Simulation summary

compound & symmetry & theory & result \\
\hline
PdPt2Bi4 & C2/m & r2SCAN+rVV10 & mean atoms-in-molecules (AIM) charge on Pd -0.36 e; mean atoms-in-molecules (AIM) charge on Pt -0.85 e; mean atoms-in-molecules (AIM) charge on Bi 0.52 e \\
Sr6Mg7H26 & C2/m & r²SCAN & mean atoms-in-molecules (AIM) charge on Sr 1.53 e; mean atoms-in-molecules (AIM) charge on Mg 1.66 e; mean atoms-in-molecules (AIM) charge on H -0.80 e \\
C9H8INO2S & P-1 & r2SCAN+rVV10 & mean atoms-in-molecules (AIM) charge on C 0.28 e; mean atoms-in-molecules (AIM) charge on H 0.05 e; mean atoms-in-molecules (AIM) charge on O -1.19 e; mean atoms-in-molecules (AIM) charge on N -1.28 e; mean atoms-in-molecules (AIM) charge on S 0.41 e; mean atoms-in-molecules (AIM) charge on I 0.31 e \\
Zn2SnSb3 & Cc & r2SCAN+rVV10 & mean atoms-in-molecules (AIM) charge on Zn 0.27 e; mean atoms-in-molecules (AIM) charge on Sn 0.34 e; mean atoms-in-molecules (AIM) charge on Sb -0.29 e \\
La6AuN & R-3 & r²SCAN & mean atoms-in-molecules (AIM) charge on La 0.63 e; mean atoms-in-molecules (AIM) charge on Au -1.89 e; mean atoms-in-molecules (AIM) charge on N -1.89 e \\
Au6Zn2In & C2/m & r²SCAN & mean atoms-in-molecules (AIM) charge on Au -0.36 e; mean atoms-in-molecules (AIM) charge on Zn 0.65 e; mean atoms-in-molecules (AIM) charge on In 0.87 e \\
cubic perovskite sodium metaniobate & - & r²SCAN & mean atoms-in-molecules (AIM) charge on Na 0.91 e; mean atoms-in-molecules (AIM) charge on Nb 2.92 e; mean atoms-in-molecules (AIM) charge on O -1.28 e \\
Pt5Au & P4/mmm & r²SCAN & mean atoms-in-molecules (AIM) charge on Pt -0.01 e; mean atoms-in-molecules (AIM) charge on Au 0.03 e \\
Zr4NiSn & P4/mcc & r²SCAN & mean atoms-in-molecules (AIM) charge on Zr 0.81 e; mean atoms-in-molecules (AIM) charge on Ni -1.84 e; mean atoms-in-molecules (AIM) charge on Sn -1.42 e \\
VFe14Ga & Cmmm & r²SCAN & mean atoms-in-molecules (AIM) charge on V 0.84 e; mean atoms-in-molecules (AIM) charge on Fe -0.05 e; mean atoms-in-molecules (AIM) charge on Ga -0.21 e \\
ordered Ba0.5Sr0.5CuAs & P-3m1 & r²SCAN & mean atoms-in-molecules (AIM) charge on Ba 1.30 e; mean atoms-in-molecules (AIM) charge on Sr 1.42 e; mean atoms-in-molecules (AIM) charge on Cu -0.10 e; mean atoms-in-molecules (AIM) charge on As -1.26 e \\
C15H18N2O3 & P-1 & r2SCAN+rVV10 & mean atoms-in-molecules (AIM) charge on C 0.22 e; mean atoms-in-molecules (AIM) charge on H 0.08 e; mean atoms-in-molecules (AIM) charge on O -0.99 e; mean atoms-in-molecules (AIM) charge on N -0.83 e \\
GdCrRuO6 & Cc & r2SCAN+U & mean atoms-in-molecules (AIM) charge on Gd 2.28 e; mean atoms-in-molecules (AIM) charge on Cr 2.08 e; mean atoms-in-molecules (AIM) charge on Ru 2.14 e; mean atoms-in-molecules (AIM) charge on O -1.08 e \\
BaAg(SeO4)2 & P-1 & r²SCAN & mean atoms-in-molecules (AIM) charge on Ag 1.17 e; mean atoms-in-molecules (AIM) charge on Ba 1.70 e; mean atoms-in-molecules (AIM) charge on Se 2.91 e; mean atoms-in-molecules (AIM) charge on O -1.09 e \\
Sc5ZrCo4 & P4/mmm & r²SCAN & mean atoms-in-molecules (AIM) charge on Sc 1.36 e; mean atoms-in-molecules (AIM) charge on Zr -0.63 e; mean atoms-in-molecules (AIM) charge on Co -1.55 e \\
CaAu6Sb2 & C2/m & r²SCAN & mean atoms-in-molecules (AIM) charge on Ca 1.50 e; mean atoms-in-molecules (AIM) charge on Au -0.43 e; mean atoms-in-molecules (AIM) charge on Sb 0.53 e \\
La2Bi2Ti3O12 & Fmm2 & r²SCAN & mean atoms-in-molecules (AIM) charge on La 2.17 e; mean atoms-in-molecules (AIM) charge on Bi 1.98 e; mean atoms-in-molecules (AIM) charge on Ti 2.32 e; mean atoms-in-molecules (AIM) charge on O -1.27 e \\
MnZrS3 & P21/m & r²SCAN & mean atoms-in-molecules (AIM) charge on Mn 1.29 e; mean atoms-in-molecules (AIM) charge on Zr 2.14 e; mean atoms-in-molecules (AIM) charge on S -1.14 e \\
Sr8Cu3In4N5 & Immm & r²SCAN & mean atoms-in-molecules (AIM) charge on Sr 1.38 e; mean atoms-in-molecules (AIM) charge on Cu 0.12 e; mean atoms-in-molecules (AIM) charge on In -0.66 e; mean atoms-in-molecules (AIM) charge on N -1.75 e \\
TaRuSi & P-62m & r²SCAN & mean atoms-in-molecules (AIM) charge on Ta 1.35 e; mean atoms-in-molecules (AIM) charge on Ru -0.94 e; mean atoms-in-molecules (AIM) charge on Si -0.41 e \\
YZnSn & P63/mmc & r²SCAN & mean atoms-in-molecules (AIM) charge on Y 1.62 e; mean atoms-in-molecules (AIM) charge on Zn -0.44 e; mean atoms-in-molecules (AIM) charge on Sn -1.18 e \\
Sr3Sb5 & P-1 & r2SCAN+rVV10 & mean atoms-in-molecules (AIM) charge on Sr 1.40 e; mean atoms-in-molecules (AIM) charge on Sb -0.84 e \\
MgAu8In2 & Immm & r²SCAN & mean atoms-in-molecules (AIM) charge on Mg 1.65 e; mean atoms-in-molecules (AIM) charge on Au -0.42 e; mean atoms-in-molecules (AIM) charge on In 0.86 e \\
SrPdZnGa2 & I-4m2 & r²SCAN & mean atoms-in-molecules (AIM) charge on Sr 1.40 e; mean atoms-in-molecules (AIM) charge on Pd -0.84 e; mean atoms-in-molecules (AIM) charge on Zn -0.15 e; mean atoms-in-molecules (AIM) charge on Ga -0.21 e \\
Ca2NbIr4Ge3 & P-4m2 & r²SCAN & mean atoms-in-molecules (AIM) charge on Ca 1.43 e; mean atoms-in-molecules (AIM) charge on Nb 1.30 e; mean atoms-in-molecules (AIM) charge on Ir -1.19 e; mean atoms-in-molecules (AIM) charge on Ge 0.20 e \\
C6H10CoN2O8 & C2/c & r2SCAN+U+rVV10 & mean atoms-in-molecules (AIM) charge on N -1.32 e; mean atoms-in-molecules (AIM) charge on H 0.54 e; mean atoms-in-molecules (AIM) charge on Co 1.43 e; mean atoms-in-molecules (AIM) charge on C 0.98 e; mean atoms-in-molecules (AIM) charge on O -1.27 e \\
Ba3Ca3Mn2N8 & P212121 & r²SCAN & mean atoms-in-molecules (AIM) charge on Ba 1.40 e; mean atoms-in-molecules (AIM) charge on Ca 1.48 e; mean atoms-in-molecules (AIM) charge on Mn 1.55 e; mean atoms-in-molecules (AIM) charge on N -1.47 e \\
Y2ZnTe & Cmcm & r2SCAN+rVV10 & mean atoms-in-molecules (AIM) charge on Y 1.56 e; mean atoms-in-molecules (AIM) charge on Zn -1.62 e; mean atoms-in-molecules (AIM) charge on Te -1.50 e \\
Y2Ag3Cd3 & R3m & r²SCAN & mean atoms-in-molecules (AIM) charge on Y 1.64 e; mean atoms-in-molecules (AIM) charge on Ag -0.80 e; mean atoms-in-molecules (AIM) charge on Cd -0.30 e \\
Ba2TeS & P63/mmc & r2SCAN+rVV10 & mean atoms-in-molecules (AIM) charge on Ba 1.43 e; mean atoms-in-molecules (AIM) charge on Te -1.38 e; mean atoms-in-molecules (AIM) charge on S -1.48 e \\
C2H4ClF6OSb & P21/c & r2SCAN+rVV10 & mean atoms-in-molecules (AIM) charge on Sb 3.40 e; mean atoms-in-molecules (AIM) charge on H 0.16 e; mean atoms-in-molecules (AIM) charge on C 0.69 e; mean atoms-in-molecules (AIM) charge on O -1.11 e; mean atoms-in-molecules (AIM) charge on Cl 0.02 e; mean atoms-in-molecules (AIM) charge on F -0.72 e \\
ScMgGaAl & Pmmm & r²SCAN & mean atoms-in-molecules (AIM) charge on Sc 1.29 e; mean atoms-in-molecules (AIM) charge on Mg 1.48 e; mean atoms-in-molecules (AIM) charge on Ga -1.70 e; mean atoms-in-molecules (AIM) charge on Al -1.07 e \\